First-principles data

[rev-vdW-DF2] monoclinic Sn2Ge2AsS2Cl [Pm]: electron effective mass = 0.56 m0
[LDA] rhombohedral MgGeTi2O6 [R3]: electron effective mass = 2.41 m0
[PBE] RbLuS2 [R-3m]: electron effective mass = 0.52 m0
[LDA] ZB InP, at a pressure of 6 GPa: electron effective mass = 0.07 m0; vs expt.: InP (F-43m) at ambient pressure: electron mass 0.077 m_e (conductivity)
[mBJ] monoclinic ScGa4Al3N8 [Pm], -3% uniaxial strain parallel to [100]: electron effective mass = 0.31 m0
[LDA] tetragonal BaSrMo2O8 [I-4] (remark: doubtful): electron effective mass = 2.06 m0
[r2SCAN] hexagonal Cs3Sb [P6_3/mmc]: electron effective mass = 0.21 m0
[PBEsol] BaMg2BiAs [C2/m]: electron effective mass = 0.34 m0
[r2SCAN] trigonal ordered AlP0.5As0.5 [P3m1], biaxially strained by +2.4% in the (11-20) plane: electron effective mass = 0.33 m0
[PBEsol] tetragonal ordered Cd0.5Zn0.5Te [P-4m2]: electron effective mass = 0.07 m0
[r2SCAN] trigonal Ga2BP3 [P3m1]: electron effective mass = 0.25 m0
[r2SCAN] cubic perovskite CsCdCl3: electron effective mass = 0.27 m0
[r2SCAN+rVV10] vacancy-ordered double perovskite Cs2HfBr6 [Fm-3m]: electron effective mass = 1.77 m0
[RPBE] wurtzite SiC, shear strain of +2.25% between the [0001] and [11-20] directions: electron effective mass = 0.37 m0; vs expt.: unstrained SiC (phase not stated): electron mass 0.6 m_e
[PBE] rock-salt CaSe [Fm-3m]: electron effective mass = 0.38 m0
[WC] HgMg2S3 [P3m1]: electron effective mass = 0.15 m0
[PBE] BiSbSe3, freestanding sheet: electron effective mass = 0.11 m0
[PBEsol] tetragonal Ca2ZrTiO6 [P4/mmm] (remark: doubtful): electron effective mass = 0.65 m0
[PBEsol] trigonal Cd2ZnSe3 [P3m1], biaxially strained by +1.5% in the (11-20) plane: electron effective mass = 0.06 m0
[r2SCAN+rVV10] hexagonal SiAs [P6_3/mmc]: electron effective mass = 0.36 m0
[PBEsol] orthorhombic B2NP [Pmc2_1]: electron effective mass = 0.37 m0
[LDA] cubic BaSrHf2O6 [Fm-3m]: electron effective mass = 0.44 m0
[r2SCAN] trigonal Ga3AlIn2N6 [P31m], under uniaxial strain of +3% in the [1-100] direction, other dimensions fixed: electron effective mass = 0.15 m0
[PBEsol] fluorite CaF2: electron effective mass = 0.55 m0
[PBE] rock-salt NaF [Fm-3m], -3% uniaxial strain parallel to [110]: electron effective mass = 0.56 m0
[r2SCAN] anatase (TiO2), (001) in-plane biaxial strain of +2%, no out-of-plane cell relaxation: electron effective mass = 0.66 m0; vs expt.: unstrained TiO2 (anatase, I41/amd): electron mass 1 m_e (single crystal)
[PBEsol] BNO4 [I-4]: electron effective mass = 2.04 m0
[LDA] cubic CdAl2S4 [Fd-3m], using the ZnAl2S4 cell parameters: electron effective mass = 0.39 m0
[WC] Ca2AsCl [R-3m]: electron effective mass = 0.44 m0
[GLLB-SC] trigonal ScAl2N3 [P3m1], +3% uniaxial strain parallel to [0001]: electron effective mass = 1.35 m0
[mBJ] rock-salt BaTe, biaxially strained by +2% in the (110) plane (remark: doubtful): electron effective mass = 0.44 m0
[PBEsol] tetragonal Na6AsPSe8 [P-4]: electron effective mass = 0.44 m0